First-principles data

formula; space group; method; remark; result
LiAgZn2; Fm-3m; AM05; -; "unit-cell volume 226.9 Å³; number of atoms in the cell 16; volume per atom 14.18 Å³"
ScI3; P63/m; HSE06; doubtful: it relaxed to a cell whose proportions differ from the given one's by over 8%; "cell volume V 407.3 Å³; number of atoms in the cell 8"
A15 Nb3Sb; -; SevenNet-0 (machine-learned potential); -; "conventional cell volume (Z = 2) 149.9 Å³; volume per atom 18.74 Å³"
ordered Hf0.5Ti0.5O2; Pc; PBEsol; -; "unit cell volume (12 atoms) 128.8 Å³; volume per atom 10.73 Å³"